Crystal; Symmetry; Theory; Result; observed
rhombohedral Y₆Se₂S₃; R-3m; r²SCAN; "nearest neighbours (Y–S) 2.75 Å; nearest neighbours (Y–Se) 2.87 Å"; -
tetragonal CuAgZr₄; P4/mmm; HSE; lowest optical phonon at the zone centre (negative if imaginary) 74.51 cm⁻¹; -
hexagonal Zn₃PtY₃Ge₂; P-62m; r²SCAN; "wavelength (dip in reflectance) 480 nm; reflectance (dip in reflectance) 43 %"; -
rhombohedral NaSbSe₂; R-3m; an optimally tuned hybrid with spin-orbit coupling; calculated band gap 1.13 eV; NaSbSe2 (Fm-3m): band gap 1.3 eV (298 K, approximate)